brezinaite (Cr3S4) in C2/m
functional: r2SCAN meta-GGA
theoretical band gap Eg: 0.00 eV